Formula	Space group	Method	Result
C24H16FeN10Se2	P-1	r2SCAN+rVV10	hole effective mass mh* at 3° to the [011] axis 3.0 m0; hole effective mass at 7 degrees from the direction perpendicular to the bc plane 19 m0; hole effective mass mh* at 10° to the [01−1] axis 40 m0
RbInS2	I4/mcm	r2SCAN+rVV10	in-plane (ab) hole effective mass 1.2 m0; hole eff. mass (c direction) 1.5 m0
Cs3SmSb2O6	P-3m1	DFT-r2SCAN	in-plane (ab) hole effective mass 1.1 m0; hole eff. mass (c direction) 1.8 m0
Ba2Ce3S8	C2/m	r2SCAN+rVV10	hole effective mass at 10° from the a axis 1.7 m0; mh* (∥ b) 1.8 m0; hole effective mass at 10 degrees from the direction perpendicular to the ab plane 5.2 m0